First-principles data

AgLaTe2 (space group Amm2, no. 38) | r2SCAN + spin-orbit coupling | r2SCAN E_g w/ SOC 0.36 eV
PaTl2NaS4 (space group P2/m, no. 10) | r2SCAN + spin-orbit coupling | r2SCAN E_g w/ SOC 0.87 eV
C21H40N8O11 (space group P1, no. 1) | r2SCAN + spin-orbit coupling | r2SCAN E_g w/ SOC 4.78 eV
Ca6GeO8 (space group Fm-3m, no. 225) | r2SCAN + spin-orbit coupling | r2SCAN E_g w/ SOC 3.23 eV
Ra2MgB2O6 (space group R-3m, no. 166) | r2SCAN + spin-orbit coupling | r2SCAN E_g w/ SOC 5.13 eV
GaLuO3 (space group P63/mmc, no. 194) | r2SCAN + spin-orbit coupling | r2SCAN E_g w/ SOC 2.94 eV
C12H32Au2Cl8N2O6 (space group P-1) | r2SCAN + spin-orbit coupling | r2SCAN E_g w/ SOC 1.53 eV